Calculated properties

When LaAlO₃(110) (Pm3̄m) (distorted by relaxation)/SrRuO₃(100) (Pnma) is calculated with r2SCAN+rVV10 (remark: this method missed its lab check), the out-of-plane high-frequency dielectric constant of the film is 4.44.
When BN(0001) (P6₃/mmc)/CoSi₂(111) (Fm3̄m) is calculated with r2SCAN+rVV10 (remark: this method missed its lab check), the out-of-plane high-frequency dielectric constant of the film is 2.73.
We ran r2SCAN+rVV10 on P-3m1 Ca(OH)2(0001) on Fm-3m CoSi2(111) (remark: this method missed its lab check) and found that its out-of-plane high-frequency dielectric constant of the film is 2.49.